Calculated properties

DFT-r2SCAN run on RhPdAl2 [Fm-3m] finished: ⟨ε_2^inter⟩ (λ = 800–2500 nm) = 9.9, average 700–1350 nm optical absorption per particle volume for a small spherical nanoparticle in water = 6.6 μm² per μm³, average 400–700 nm optical absorption per particle volume for a small spherical nanoparticle in water = 29.6 μm² per μm³